Mo2RuAl (space group P4mm) by r²SCAN => basal-plane ρλ 10.30 10⁻¹⁶ Ω m², ρλ along the c-axis 13.70 10⁻¹⁶ Ω m²
LaCo2GeSi (space group I4mm) by PBEsol => basal-plane ρλ 18.57 10⁻¹⁶ Ω m², ρλ along the c-axis 8.984 10⁻¹⁶ Ω m², isotropic Poisson ratio (VRH) 0.258, aggregate compressional wave velocity VP 5.532 km s⁻¹, transverse elastic wave velocity in the polycrystal 3.161 km s⁻¹, θD from the mean sound velocity 414.6 K
HfZnGa2 (space group P4/mmm), on the lattice of TiZnGa2 by PBEsol => basal-plane ρλ 13.24 10⁻¹⁶ Ω m², ρλ along the c-axis 12.32 10⁻¹⁶ Ω m²
ZrPd3 (space group I4/mmm) by r²SCAN => basal-plane ρλ 15.88 10⁻¹⁶ Ω m², ρλ along the c-axis 16.80 10⁻¹⁶ Ω m²
SrMgZn2 (space group R-3m), on the lattice of SrMgCu2 by PBEsol => basal-plane ρλ 10.14 10⁻¹⁶ Ω m², ρλ along the c-axis 17.34 10⁻¹⁶ Ω m²
VTaCB (space group P-6m2) by BEEF-vdW => basal-plane ρλ 20.76 10⁻¹⁶ Ω m², ρλ along the c-axis 10.75 10⁻¹⁶ Ω m²
ScPdGa (space group P-6m2) by BEEF-vdW => basal-plane ρλ 16.02 10⁻¹⁶ Ω m², ρλ along the c-axis 9.818 10⁻¹⁶ Ω m²